Computed values

HfZr5 in P-62m / DFT-r2SCAN / V_zz(Hf) 7.44 ×10²¹ V/m² / asymmetry parameter of the electric field gradient at Hf 0.00 / Hf quadrupolar coupling constant C_Q (absolute value) 606 MHz / max. NQR freq. (Hf) 130 MHz